Computed values

1. Sr2Bi2O2Se3 (C2/m): DFT (r2SCAN) Sr root mean square displacement (1D RMSD) at 298 K 0.110 Å, Bi root mean square displacement (1D RMSD) at 298 K 0.107 Å, O root mean square displacement (1D RMSD) at 298 K 0.108 Å, Se root mean square displacement (1D RMSD) at 298 K 0.124 Å
2. CaScS2F (P4/nmm): DFT (r2SCAN) Ca root mean square displacement (1D RMSD) at 298 K 0.090 Å, Sc root mean square displacement (1D RMSD) at 298 K 0.092 Å, S root mean square displacement (1D RMSD) at 298 K 0.092 Å, F root mean square displacement (1D RMSD) at 298 K 0.094 Å
3. YWN3 (C2/c): DFT (r2SCAN) Y root mean square displacement (1D RMSD) at 298 K 0.077 Å, W root mean square displacement (1D RMSD) at 298 K 0.065 Å, N root mean square displacement (1D RMSD) at 298 K 0.089 Å
4. CuAuF4 (P-1): DFT (r2SCAN) Cu root mean square displacement (1D RMSD) at 298 K 0.116 Å, Au root mean square displacement (1D RMSD) at 298 K 0.110 Å, F root mean square displacement (1D RMSD) at 298 K 0.144 Å